DFT results

crystal	space group	system	functional	average volume per atom [Å³/atom]
rhombohedral Cu4 P3 Rb1	R-3m	-	MACE-MPA-0 (machine-learned potential)	18.5
orthorhombic ordered Cd0.75Hg0.25S	Amm2	(010) in-plane biaxial strain of +0.75%	PET-OMAD-S (machine-learned potential)	26.3
tetragonal C1 N1 Zr2	P4/mmm	-	r2SCAN meta-GGA	12.6
cubic Cu1 Mg1 Ti1 Zn1	F-43m	under 10 GPa pressure	DFT (PBEsol)	13.7
monoclinic ordered Sn0.5Ge0.5S	P2_1	-	r²SCAN+rVV10	24.6
tetragonal Ca2 Li1 N4 Np1	I4/mmm	-	r2SCAN meta-GGA	13.5
monoclinic Nb1 Pt2 S4 Se2	C2/m	under 6 GPa pressure	rev-vdW-DF2	18.2
orthorhombic Ca3 P3 Rh2	Cmcm	-	r2SCAN meta-GGA	19.2
K4PaPu3S8	R-3m	-	r²SCAN+rVV10	26.9
trigonal Hf2 In1 Ni4 Zn1	P-3m1	-	r2SCAN meta-GGA	14.9
trigonal Ca6 Cl1 I2 N3	P-3m1	-	r2SCAN meta-GGA	21.5
tetragonal ordered Cd0.5Zn0.5Te	P-4m2	+3% uniaxial strain parallel to [110]	HSE06 hybrid DFT	32.3
trigonal Cu1 O2 Zn1	P3m1	+1% uniaxial strain parallel to [1-100]	DFT (PBEsol)	11.5
orthorhombic Bi1 Hf4 Ni4 Sb3	Amm2	-	r²SCAN+D3(BJ)	20.7
AlB4N5	I-4m2	-1.5% biaxial strain in the (001) plane	GFN1-xTB (tight binding)	6.8
orthorhombic ordered Na0.5Rb0.5O	Imm2	-	MACE-MPA-0 (machine-learned potential)	20.5